compound	space group	system	theory	result	experimental value
trigonal CNNbV	P3m1	-	PBEsol	lowest optical phonon at the zone centre (negative if imaginary) 214.7 cm⁻¹; resistivity from phonons at 300 K (in the basal plane) 18.91 μΩ cm; resistivity from phonons at 300 K (along c) 62.80 μΩ cm; electron-phonon coupling constant λ 0.425; electrons' mean free path at 300 K 4.141 nm	-
zinc-blende AlP	F-43m	+0.5% biaxial strain in the (001) plane	PBEsol	lowest optical phonon at the zone centre (negative if imaginary) 431.4 cm⁻¹; mean lattice thermal conductivity at 300 K 85.50 W/(m K); lattice thermal conductivity across the c axis at 300 K 86.74 W/(m K); lattice thermal conductivity along the c axis at 300 K 83.02 W/(m K); mean lattice thermal conductivity at 300 K with a single isotope of each element 85.50 W/(m K)	unstrained AlP (F-43m): thermal conductivity 0.9 W/(cm K) (300 K); unstrained AlP (sphalerite, F-43m): thermal conductivity 92 W/(m K) (300 K); unstrained AlP (zincblende, F-43m): thermal conductivity 90 W/(m K) (298 K)